DFT results

orthorhombic Li7AuN2 (No. 65); DFT-r2SCAN; unit cell volume (Z = 2): 254.8 Å³
monoclinic In3AlSb4 (No. 10); DFT-PBEsol; unit cell volume: 211.7 Å³; number of formula units Z: 1
kesterite CZSiS (No. 82); DFT-HSE06; unit cell volume (Z = 2): 293.3 Å³; volume per atom: 18.33 Å³
fluorite-type AuGa2; DFT (LDA); unit cell volume (12 atoms): 221.1 Å³
orthorhombic Sc3CoC4 (No. 71); DFT-r2SCAN; unit cell volume (16 atoms): 177.6 Å³
orthorhombic TaWAl6 (No. 65); DFT-r2SCAN; unit cell volume (Z = 2): 243.9 Å³
BiPtTe (P213); DFT-r2SCAN; unit cell volume: 303.8 Å³; number of formula units Z: 4
orthorhombic SrThBr6 (No. 51); r2SCAN+rVV10; unit cell volume (Z = 2): 476.5 Å³
orthorhombic Sc3SeS2 (No. 71); DFT (LDA); unit cell volume (12 atoms): 208.3 Å³; volume per atom: 17.36 Å³
monoclinic ordered Ta1.5Nb0.5O5 (No. 8); DFT-PBEsol; unit cell volume (28 atoms): 386.2 Å³
triclinic Mg2Cr(PO4)2 (No. 2); r2SCAN+U; unit cell volume: 146.9 Å³; number of formula units Z: 1
Cu3NiO6 (P2/m); DFT-r2SCAN; unit cell volume (10 atoms): 94.30 Å³
Cd2Fe2O5 (Ima2); r2SCAN+rVV10; unit cell volume: 428.8 Å³; number of atoms in the cell: 36
CaIrAl3 (I4mm); DFT (LDA); unit cell volume: 188.2 Å³; number of formula units Z: 2
trigonal GaAlNSb (No. 156); DFT (LDA); unit cell volume (Z = 1): 72.68 Å³
cubic RhBiS (No. 198); DFT-PBEsol; unit cell volume: 229.0 Å³; number of formula units Z: 4
hexagonal ScMoBe4 (No. 194); DFT-r2SCAN; unit cell volume: 277.7 Å³; number of formula units Z: 4
β′-NbRu; PET-OMat-S (machine-learned potential); unit cell volume: 32.20 Å³; number of formula units Z: 1; volume per atom: 16.10 Å³
V6CrMn (Cmmm); DFT-PBEsol; unit cell volume (Z = 2): 196.3 Å³
NbPt6Ga (Fm-3m); DFT-r2SCAN; unit cell volume: 490.2 Å³; number of formula units Z: 4
Nb3VC3Si (P3m1); DFT-r2SCAN; unit cell volume (Z = 2): 191.7 Å³; volume per atom: 11.98 Å³
cubic Ag2Se (disilver selenide) (No. 225); DFT-PBE; unit cell volume (12 atoms): 267.8 Å³
CeOTe (P3m1); DFT-PBE; unit cell volume: 228.9 Å³; number of atoms in the cell: 9; volume per atom: 25.43 Å³
BaCaMg2Au4 (R-3m); DFT-r2SCAN; unit cell volume (hexagonal axes): 590.6 Å³; number of formula units Z: 3; volume per atom: 24.61 Å³
orthorhombic InAlN2 (No. 29); DFT-PBEsol; unit cell volume: 202.8 Å³; number of formula units Z: 4
orthorhombic MoAl (No. 65); DFT-PBEsol; unit cell volume (Z = 2): 59.71 Å³
rock-salt indium mononitride (No. 225); DFT-r2SCAN; unit cell volume (Z = 4): 101.3 Å³; volume per atom: 12.67 Å³
monoclinic Al4B6O15 (No. 4); r2SCAN+rVV10; unit cell volume: 451.5 Å³; number of formula units Z: 2
Hf2Ir2Sn (P3m1); DFT-PBE; unit cell volume: 99.85 Å³; number of formula units Z: 1
monoclinic Pd4Au3In2 (No. 12); HSEsol; unit cell volume (18 atoms): 293.4 Å³
tetragonal Cs2PtH4 (No. 139); DFT-HSE06; unit cell volume: 345.4 Å³; number of atoms in the cell: 14
orthorhombic perovskite potassium metaniobate; r2SCAN+D3(BJ)-ATM; unit cell volume (10 atoms): 129.1 Å³